Simulation summary

[HSE06] amorphous LaAlO3, interstitial Ag, mean over sites (remark: this method failed its lab check; a learned potential made the glass): U_eff (q = +1) = 3.29 eV, U_eff (q = 0) = -0.41 eV